Formula	Space group	Theory	Result
Sc3MgPt2	P4/mmm	DFT-r2SCAN	avg. Bader charge (Sc) 1.50 e; avg. Bader charge (Pt) -2.14 e
SrCa2AsCl3	P4/mmm	r²SCAN+rVV10	avg. Bader charge (Sr) 1.51 e; avg. Bader charge (Ca) 1.53 e; avg. Bader charge (As) -2.01 e; avg. Bader charge (Cl) -0.85 e
Cu2MgMn4(PO4)6	P1	r²SCAN+U	avg. Bader charge (Cu) 1.34 e; avg. Bader charge (Mg) 1.78 e; avg. Bader charge (Mn) 1.95 e; avg. Bader charge (P) 3.89 e; avg. Bader charge (O) -1.48 e
NbVB	I4/mmm	DFT-r2SCAN	avg. Bader charge (Nb) 1.08 e; avg. Bader charge (V) 0.57 e; avg. Bader charge (B) -1.65 e
manganese ditelluride	Pnnm	DFT-r2SCAN	avg. Bader charge (Mn) 0.98 e; avg. Bader charge (Te) -0.49 e
CoThI	P-3m1	r²SCAN+rVV10	avg. Bader charge (Co) -0.99 e; avg. Bader charge (Th) 1.64 e; avg. Bader charge (I) -0.64 e
RbAgZrSe2S	P21/m	r²SCAN+rVV10	avg. Bader charge (Rb) 0.81 e; avg. Bader charge (Ag) 0.18 e; avg. Bader charge (Zr) 2.11 e; avg. Bader charge (Se) -0.94 e; avg. Bader charge (S) -1.21 e
Na6AuBr8	I4/mmm	r²SCAN+rVV10	avg. Bader charge (Na) 0.87 e; avg. Bader charge (Au) 0.48 e; avg. Bader charge (Br) -0.71 e
U2O3Br4	C2/m	r²SCAN+rVV10	avg. Bader charge (U) 2.67 e; avg. Bader charge (O) -1.09 e; avg. Bader charge (Br) -0.52 e
K2TiTe2Se	P-1	r²SCAN+rVV10	avg. Bader charge (K) 0.81 e; avg. Bader charge (Ti) 1.57 e; avg. Bader charge (Te) -1.06 e; avg. Bader charge (Se) -1.08 e
Sr8Ru3N8	C2/m	DFT-r2SCAN	avg. Bader charge (Sr) 1.43 e; avg. Bader charge (Ru) 0.26 e; avg. Bader charge (N) -1.53 e
Y3Sc2Al3	Immm	DFT-r2SCAN	avg. Bader charge (Y) 1.30 e; avg. Bader charge (Al) -1.68 e